{"formula": "CoMnSc2O6", "sg": "P21/c", "xc": "r2SCAN+U", "slope of E_g versus pressure [meV/GPa]": 15.0, "calculated dE_g/d ln V [eV]": -2.67, "calculated V(∂E_g^dir/∂V) [eV]": -3.49, "d ln μ/d ln V of the magnetic moment μ": 0.18, "B [GPa]": 178}
{"formula": "C30H24CoN4O8", "sg": "P-1", "xc": "r2SCAN+rVV10", "slope of E_g versus pressure [meV/GPa]": -29.1, "calculated dE_g/d ln V [eV]": 0.41, "calculated V(∂E_g^dir/∂V) [eV]": 0.33, "B [GPa]": 14.0}
{"formula": "Cs2TlCl5", "sg": "Pnma", "xc": "r2SCAN+rVV10", "slope of E_g versus pressure [meV/GPa]": 18.7, "calculated dE_g/d ln V [eV]": -0.36, "calculated V(∂E_g^dir/∂V) [eV]": -0.47, "B [GPa]": 19.3}
{"formula": "perovskite strontium hafnium sulfide", "xc": "DFT (r2SCAN)", "slope of E_g versus pressure [meV/GPa]": -13.5, "calculated dE_g/d ln V [eV]": 1.06, "calculated V(∂E_g^dir/∂V) [eV]": 1.06, "B [GPa]": 78.2}
{"formula": "O10Se2Zn2", "sg": "P21/c", "xc": "DFT (r2SCAN)", "slope of E_g versus pressure [meV/GPa]": -23.9, "calculated dE_g/d ln V [eV]": 0.49, "calculated V(∂E_g^dir/∂V) [eV]": -0.36, "d ln μ/d ln V of the magnetic moment μ": 0.00, "B [GPa]": 20.5}
{"formula": "InO19Ta7", "sg": "P-6c2", "xc": "DFT (r2SCAN)", "slope of E_g versus pressure [meV/GPa]": 26.7, "calculated dE_g/d ln V [eV]": -5.50, "calculated V(∂E_g^dir/∂V) [eV]": -5.50, "B [GPa]": 206}
{"formula": "O6TeY2", "sg": "P212121", "xc": "DFT (r2SCAN)", "slope of E_g versus pressure [meV/GPa]": 42.1, "calculated dE_g/d ln V [eV]": -5.95, "calculated V(∂E_g^dir/∂V) [eV]": -6.06, "B [GPa]": 141}
{"formula": "CdHgSe2", "sg": "Pmn21", "xc": "r2SCAN+rVV10", "slope of E_g versus pressure [meV/GPa]": 31.6, "calculated dE_g/d ln V [eV]": -1.70, "calculated V(∂E_g^dir/∂V) [eV]": -1.70, "B [GPa]": 53.7}